Computed values

[HSE06] Nb₂TeSe₃ in No. 187: calculated energy band gap = 0.0 eV
[r2SCAN] Y₂Ru₂Al in No. 71: L* (CIELAB colour) = 76, a* (CIELAB colour) = 2, b* coordinate in CIELAB colour space = -2, chroma in the CIE L*a*b* colour space = 3
[r2SCAN] Rb2NaGdF6 in Fm-3m: shear modulus of elasticity = 21.3 GPa, E = 54.2 GPa, Poisson's ratio = 0.27, volumetric mass density = 4.37 g/cc, bulk modulus of elasticity = 39.9 GPa, universal anisotropy index A^U = 0.44
[r2SCAN] CuNiSe3 in C2/m: L* (CIELAB colour) = 82, a* (CIELAB colour) = 0.00, b* coordinate in CIELAB colour space = 2, chroma in the CIE L*a*b* colour space = 3
[r2SCAN] Y₃Ir₂Si₃ in No. 63: Y 4d PDOS per atom integrated over occupied states = 2.1, normalized first moment of the occupied Y 4d projected density of states about EF = -2.69 eV, Ir 5d PDOS per atom integrated over occupied states = 8.1, normalized first moment of the occupied Ir 5d projected density of states about EF = -3.33 eV, Si 3p PDOS per atom integrated over occupied states = 2.9, normalized first moment of the occupied Si 3p projected density of states about EF = -3.46 eV
[vdW-DF-cx] spinel manganese thiochromite: calculated smallest valence-to-conduction band separation at the same k-point = 0.15 eV
[r2SCAN] Ba₂Cu₃F₁₀ in No. 12: ΔEf = -2.8 eV/atom
[r2SCAN] Y9AlSi3S21 in R3: mean atomic volume = 21 Å³ per atom